Computed values

At the r²SCAN level, the (111) surface of B2 NiAl (space group Pm-3m) (outermost layer Al, subsurface Ni and, on the other side, outermost layer Ni, subsurface Al) shows a mean surface energy of 2.25 J/m² and a mean tensile surface stress averaged over directions of 2.3 N/m. According to r2SCAN+rVV10 with HSE06 band edges, interstitial Si in SiAs4Se8 (space group F-43m) (remark: further charges may be stable) has a zero phonon line (electron capture at charge +4) of 0.55 eV, a relaxation energy (electron capture at charge +4) of 0.52 eV, a mean phonon energy (electron capture at charge +4) of 9 meV, a lower bound on the Huang Rhys factor (electron capture at charge +4) of 56.5 and a classical barrier to nonradiative capture (electron capture at charge +4) of 0.00 eV. According to r²SCAN, Cs2CuNbTe4 (space group Fddd) has a volume of 40.7 Å³ per atom. At the r2SCAN+rVV10 level, ScAlCO(10-11) on top of ZnCN2(110) shows a work of separation of 1.56 J/m², a shortest distance across of 2.00 Å and an interface dipole of -1.83 eV.